First-principles data

When La4NiIr3 (Pmm2) is calculated with DFT-r2SCAN, the calculated band gap is 0.0 eV.
When La4P3F (Cmmm) is calculated with r2SCAN+rVV10, the minimum La–F interatomic distance is 2.90 Å and the minimum La–P interatomic distance is 2.92 Å.
When a UBi2O6(11-20) slab (P-3m1) (slab thickness = 7.7 Å) is calculated with r2SCAN+D4, the VBM depth below vacuum is 5.5 eV.
When CsKSb (Pnma) is calculated with r2SCAN+rVV10, from the elastic constants, the longitudinal elastic wave velocity of the polycrystalline aggregate is 2.59 km s⁻¹, the transverse elastic wave velocity vt of the polycrystalline material is 1.43 km s⁻¹ and the Debye characteristic temperature from elastic data is 134 K.
When MgScCu2 (Fm-3m) (biaxially strained by +2% in the (111) plane) is calculated with DFT-HSE06, the lowest zone-center optical phonon frequency (negative if imaginary) is 78.48 cm-1.
When the (0001) surface of K3Li4Lu7SnO16 (R3m) is calculated with DFT-r2SCAN (remark: may be polar), the surface formation energy is 0.5 J/m^2.
We ran r2SCAN and HSE06 on Ag2ZnZr2F14 (C2/m) and found that its strongest IR peak position is 452 cm-1, its absolute infrared intensity of the most intense band is 1178 km/mol, its summed IR intensity ΣI_IR is 8030 km/mol and its highest infrared-active longitudinal optical mode frequency is 666 cm-1.
When H-phase Ti2AlN (0001) on a cubic HfO2 (111) substrate is calculated with r2SCAN+rVV10, the shortest nearest-neighbor distance across the interface is 2.06 Å and the potential step due to the interface dipole is 1.33 eV.